formula; symmetry; method; result
Cu2BaGeSe2S2; No. 40; r²SCAN; "D_calc 4.88 g/cm3; formation energy ΔEcp relative to the most competing phases 14 meV/atom; energy of cohesion 3.99 eV per atom"
CdTiO3; R3c; r2SCANh; "clamped-ion dielectric permittivity ε(∞) 5.28; lowest Γ-point optical vibrational wavenumber 101 cm-1; highest zone-centre vibrational frequency including the LO shift 810 cm-1"